neodymium oxide fluoride (space group No. 62)
functional: r²SCAN
rms displacement at 298 K (F, a): 0.112 Å
rms displacement at 298 K (F, b): 0.126 Å
rms displacement at 298 K (F, c): 0.108 Å

AgPd2Ta (space group No. 123)
functional: r²SCAN
quadrupole coupling size (Pd): 3.39 MHz
highest NQR line (Pd): 1.02 MHz
field gradient Vzz (Ag): 1.31 ×10²¹ V/m²
field gradient's asymmetry (Ag): 0.00

MoN2F5 (space group Immm)
functional: r2SCAN+U+rVV10 shifted to the HSE06 gap
refractive index at long wavelengths: 1.60
electronic permittivity: 2.56
refractive index at 589 nm: 1.67
birefringence at long wavelengths: 0.219
birefringence at 589 nm: 0.261
onset of direct absorption at 1 per μm: 2.12 eV

barium tetragermanate (space group No. 150), T/K = 300
functional: r²SCAN
frequency below which heat is carried (50%): 60 cm-1
frequency below which heat is carried (90%): 277 cm-1

Ba2AuAs (space group Fm-3m)
functional: r2SCAN+rVV10
shear modulus: 24.2 GPa
Young's modulus: 60.8 GPa
Poisson ratio: 0.26
density: 7.31 g/cm³
hydrostatic bulk modulus: 41.8 GPa
universal anisotropy index: 0.19

CaGaPO (space group P3m1)
functional: GGA-PBEsol
lowest optical phonon at the zone centre (negative if imaginary): 124.6 cm⁻¹
mean lattice thermal conductivity at 300 K: 11.29 W/(m K)
lattice thermal conductivity across the c axis at 300 K: 12.05 W/(m K)
lattice thermal conductivity along the c axis at 300 K: 9.789 W/(m K)
mean lattice thermal conductivity at 300 K with a single isotope of each element: 11.48 W/(m K)

MnPPd5 (space group No. 123)
functional: r²SCAN
bulk modulus: 170 GPa

HgRuTi4 (space group No. 123)
functional: GGA-PBEsol
volume: 16.2 Å³/atom

Hf3O12Sr4Ti (space group No. 2), electrons as charge carriers
functional: HSE06+SOC
highest power factor over relaxation time (300 K): 7.1 ×10¹⁰ W/(m K² s)
highest power factor over relaxation time (600 K): 13 ×10¹⁰ W/(m K² s)
highest power factor over relaxation time (900 K): 20 ×10¹⁰ W/(m K² s)

manganese trifluoride (space group No. 150)
functional: HSE06
sizes of the largest moments within atomic spheres (Mn): 3.33 μB
experiment: MnF3 (monoclinic, C2/c): ordered moment 4 μB (for Mn, 4.2 K)

ScAu (space group P21/m)
functional: r²SCAN
resistivity times mean free path along worst axis: 18.7 ×10⁻¹⁶ Ω m²

Bi4Ti3O12 (space group Pc), Pb on Bi's site, site 2a at 0.45 0.25 0.74
functional: r2SCAN with HSE06 band edges
emission width at 300 K (electron capture at charge 0): 0.58 eV